FeMgNaAs₂ in P3m1 by r2SCAN → total spin moment per formula unit 0.00 μB
Ir₄Ge in Cmmm by r2SCAN → total spin moment per formula unit 0.00 μB
Au4Co2Pd3Sb3 in P3m1 by PBE (remark: another spin order may be lower) → net magnetic moment 3.44 μB per formula unit
Mo₂BaN₄ in P6₃22 by r2SCAN → total magnetic moment per formula unit 0.00 μB
GaNaSeS in Cc by r²SCAN+rVV10 → net moment per formula unit 0.00 μB
Hf₄S₅ in Pca2₁ by r²SCAN+rVV10 → net moment 0.00 μB/formula unit
samarium disulfide in P2₁/c by HSE06 (remark: other calculations of this phase find no net moment) → total spin moment 5.00 μB/formula unit
V3Mn4C5 in P-3m1 by r2SCAN → magnetic moment per formula unit 0.00 μB
Al₈NiSi₇O₂₈ in P1 by r2SCAN (remark: the magnetic order is undecided) → net magnetic moment 4.00 μB per formula unit
Li2NiFe2O5 in P-1 by r²SCAN+U → total magnetization per formula unit 10.0 μB
OsRe₄WC₃ in P6̄m2 by r2SCAN → magnetic moment 0.00 μB/formula unit
Nb₂Mn₄O₉ in P3̄c1 by r²SCAN+rVV10 (remark: in its own antiferromagnetic order) → magnetic moment 0.00 μB/formula unit
TlGaB₂O₆ in P312 by r2SCAN → magnetic moment 0.00 μB per formula unit
RbKB₂F₈ in R3̄m by r2SCAN → net magnetic moment 0.00 μB per formula unit
BiMn₂Na₃O₆ in C2 by PBEsol+SOC → total magnetic moment per formula unit 0.00 μB
PtMn₂Cr in Fm3̄m by PBEsol (remark: doubtful; another spin order may be lower) → magnetic moment per formula unit 5.55 μB
Cr₆UP₄ in Pmmn by r2SCAN → net magnetic moment 0.00 μB per formula unit
Mn₆Sr₃Si₂ in I4̄2m by PBE → net magnetic moment 0.00 μB per formula unit
SnCrMn₂ in F4̄3m by SCAN (remark: another spin order may be lower) → magnetic moment 11.70 μB per formula unit
Pd₈CuSr₇F₄₈ in P1̄ by HSE06 (remark: the magnetic order is undecided) → total spin moment 1.00 μB/formula unit
strontium gallium tantalate in I4/m by PBEsol → magnetic moment 0.00 μB/formula unit
NiCr₄AgTe₈ in F4̄3m by PBEsol (remark: another spin order may be lower) → net magnetic moment 10.54 μB per formula unit
Co₁₅Fe₂La₂ in R3̄m by r2SCAN → net magnetic moment 30.55 μB/formula unit
AgLaO₂ in R3̄m by B3LYP → net magnetic moment 0.00 μB/formula unit
Li4Mn4CN2S in Pnc2 by r2SCAN → total spin moment per formula unit 0.00 μB
Hf6PtAlSb in P-6 by r2SCAN → net moment per formula unit 0.00 μB
AlCs₃H₄I₂ in C2 by r2SCAN → net magnetic moment 0.00 μB per formula unit
Lu₂Si₃O₃N₄ in P4̄2₁m by r2SCAN → total magnetic moment 0.00 μB per formula unit
Be₂Ni₃Si₂ in R3̄m by r2SCAN → magnetic moment 0.00 μB/formula unit
VRhNaO₄ in Pnma by PBE+U → magnetic moment 0.00 μB/formula unit
Zn₂Sc₅Sb in Cmcm by r2SCAN (remark: the magnetic order is undecided) → total magnetization per formula unit 1.55 μB
Hg2CdTe3 in Cc by r²SCANh → net magnetic moment 0.00 μB per formula unit